First-principles data

Compound, Symmetry, Theory, Result
Nb8RuIr3Co12, "R-3m, rhombohedral", GGA-PBEsol, unit cell volume (hexagonal axes) 939.9 Å³; number of formula units Z 3
SrAu2Zn, R-3m, GGA-PBEsol, cell volume V (hexagonal axes) 273.5 Å³; number of formula units Z 3
L11 CoPt, "R-3m, rhombohedral", SCAN, "unit-cell volume (hexagonal axes, Z = 3) 77.84 Å³"
IrCo, "Pnma, orthorhombic", PET-OMat-S (machine-learned potential), unit-cell volume (8 atoms) 101.5 Å³; volume per atom 12.69 Å³
PtGeBi, "P213, cubic", r²SCAN, unit cell volume (12 atoms) 262.3 Å³
Al3InS6, "R3, rhombohedral", MS1, "unit-cell volume (hexagonal axes, 30 atoms) 553.8 Å³; volume per atom 18.46 Å³"
KNa2PO4, "I-42m, tetragonal", r²SCAN+rVV10, conventional cell volume (16 atoms) 217.4 Å³; volume per atom 13.59 Å³
NaLiCa2SbP, "Pm, monoclinic", HSEsol, unit cell volume (12 atoms) 326.1 Å³